Simulation summary

| Compound | Space group | Method | E<sub>ads</sub>(H) from r2SCAN [eV] | DFT-r2SCAN OH adsorption energy [eV] | ΔE(H*) − ΔE(OH*) computed with r2SCAN [eV] |
|---|---|---|---|---|---|
| monoclinic Mo<sub>15</sub>N<sub>16</sub> | Cm | r2SCAN | -0.93 | -1.84 | 0.91 |